DFT (r2SCAN) gives monoclinic TiGe2O6 (space group C2/c) a directionally averaged high-frequency permittivity of 3.70, an average static dielectric constant of 10.7, a mean polar optical phonon energy of 76 meV and a ⟨ħω_ph⟩ of 52 meV. DFT (r2SCAN) gives rhombohedral CaGa2O7B2 (space group R32) a directionally averaged high-frequency permittivity of 2.58. DFT (r2SCAN) predicts that β-BaZrP2O8 has a directionally averaged high-frequency permittivity of 2.92. r2SCAN+rVV10 and r2SCAN gives monoclinic Sb2Te5 (space group C2/m) a directionally averaged high-frequency permittivity of 16.24. DFT (r2SCAN) predicts that orthorhombic NbLa3O7 (space group Cmcm) has a directionally averaged high-frequency permittivity of 4.68. r2SCAN+rVV10 and r2SCAN gives cubic ZnHg3S4 (space group P-43m) a directionally averaged high-frequency permittivity of 8.70.